Crystal	Symmetry	Theory	Result
Cs<sub>2</sub>STe<sub>2</sub>Zr	Cmcm, no. 63	DFT (PBE)	unit cell volume 1060 Å³; number of formula units Z 4
Ba2AgScO4	P4/mmm	r2SCAN meta-GGA	cell volume V (8 atoms) 142.9 Å³
PbHgS<sub>2</sub> (lead mercury sulfide)	P3m1, no. 156	DFT (PBE)	volume of the conventional unit cell 125.3 Å³; number of atoms in the cell 4
AsSb<sub>3</sub>Sn<sub>4</sub>Sr<sub>2</sub>	Cm, no. 8	DFT (PBEsol)	volume of the unit cell (20 atoms) 608.0 Å³
SrCaMo<sub>2</sub>O<sub>8</sub> (strontium calcium molybdenum oxide)	I-4, no. 82	PET-OMat-S (machine-learned potential)	unit cell volume (24 atoms) 343.2 Å³
W-Zn compound WZn<sub>6</sub>	Fm-3m, no. 225	DFT (PBEsol)	unit cell volume (28 atoms) 437.2 Å³; volume per atom 15.61 Å³
PbCaTi<sub>2</sub>O<sub>6</sub> (lead calcium titanium oxide)	P4/mmm, no. 123	SevenNet-l3i5 (machine-learned potential)	unit-cell volume (Z = 1) 121.1 Å³
2H-CuO<sub>2</sub>Sc	P6<sub>3</sub>/mmc, no. 194	DFT (PBE)	volume of the unit cell 104.2 Å³; number of atoms in the cell 8